DFT results

Calculations on Ga8As7N(110) surface [F-43m] with DFT (r2SCAN) yield a molecular H2 adsorption energy (DFT, r2SCAN) of -0.05 eV.

With DFT (r2SCAN), we obtain for BaIn6Sn(100) surface [P4/mmm] a molecular H2 adsorption energy (DFT, r2SCAN) of -0.08 eV.

With DFT (r2SCAN), we obtain for the (111) surface of K6Bi2O [C2/c] a molecular H2 adsorption energy (DFT, r2SCAN) of -0.07 eV.